{"compound": "AlAuNb2", "space_group": "I4/mmm", "method": "r²SCAN", "interband ε2 (0.5 eV)": 46, "interband ε2 (0.75 eV)": 26, "interband ε2 (1 eV)": 18, "interband ε2 (1.25 eV)": 18, "interband ε2 (1.5 eV)": 21, "interband ε2 (2 eV)": 25}
{"compound": "Pd8Pt4Y", "space_group": "I4/mmm", "method": "r²SCAN", "interband ε2 (0.5 eV)": 125, "interband ε2 (0.75 eV)": 75, "interband ε2 (1 eV)": 53, "interband ε2 (1.25 eV)": 37, "interband ε2 (1.5 eV)": 26, "interband ε2 (2 eV)": 19}
{"compound": "Ga4Pt3", "space_group": "C2/m", "method": "r²SCAN", "interband ε2 (3 eV)": 13, "interband ε2 (5 eV)": 7.5}
{"compound": "IrLaZr", "space_group": "P4/nmm", "method": "r²SCAN", "interband ε2 (3 eV)": 17, "interband ε2 (5 eV)": 11}
{"compound": "Ag6ScY5", "space_group": "Cmmm", "method": "r²SCAN", "interband ε2 (0.5 eV)": 64, "interband ε2 (0.75 eV)": 51, "interband ε2 (1 eV)": 19, "interband ε2 (1.25 eV)": 9.2, "interband ε2 (1.5 eV)": 7.1, "interband ε2 (2 eV)": 6.3}
{"compound": "La4SeSiTe2", "space_group": "P2/m", "method": "r2SCAN+rVV10", "interband ε2 (0.5 eV)": 14, "interband ε2 (0.75 eV)": 9.7, "interband ε2 (1 eV)": 4.6, "interband ε2 (1.25 eV)": 3.6, "interband ε2 (1.5 eV)": 5.7, "interband ε2 (2 eV)": 5.6}
{"compound": "CaMg8Sr3", "space_group": "R3m", "method": "r²SCAN", "interband ε2 (0.5 eV)": 56, "interband ε2 (0.75 eV)": 53, "interband ε2 (1 eV)": 42, "interband ε2 (1.25 eV)": 22, "interband ε2 (1.5 eV)": 12, "interband ε2 (2 eV)": 5.1}
{"compound": "Be22W", "space_group": "Fd-3m", "method": "r²SCAN", "interband ε2 (0.5 eV)": 45, "interband ε2 (0.75 eV)": 33, "interband ε2 (1 eV)": 28, "interband ε2 (1.25 eV)": 30, "interband ε2 (1.5 eV)": 31, "interband ε2 (2 eV)": 31}